DFT results

Compound	Space group	System	Theory	Remark	Result
amorphous silicon barium oxynitride (Ba/(Si+Ba) = 0.05, N/(N+O) = 0.19)	-	-	r2SCAN+rVV10	a learned potential made the glass	Cahill–Pohl κ_min at 300 K 1.1 W/mK; Cahill–Pohl κ_min(T → ∞) 1.3 W/mK; longitudinal sound velocity 6.10 km s⁻¹; transverse sound velocity 3.61 km s⁻¹
Ir3Rh2	#139	V_{Ir}^0 (next to 8 Ir and 4 Rh), 25-atom supercell	r2SCAN	-	mean outward relaxation of the nearest neighbours around the defect -0.024 Å; maximum host-atom displacement Δr_max 0.049 Å